We ran r2SCAN+rVV10 on monoclinic CsFSTl2 [P2_1/m] and found that its mean Bader basin volume V_Bader of Cs is 36.5 Å3, its mean Bader basin volume V_Bader of Tl is 33.6 Å3, its mean Bader basin volume V_Bader of S is 29.8 Å3 and its mean Bader basin volume V_Bader of F is 17.2 Å3. When orthorhombic B4CrNi2 [Immm] is calculated with r²SCAN, the shear elastic modulus is 153 GPa, the elastic modulus is 383 GPa, the Poisson's ratio (μ) is 0.25, the density is 6.43 g/cm³, the hydrostatic bulk modulus is 254 GPa and the elastic anisotropy index Aᵁ is 0.15.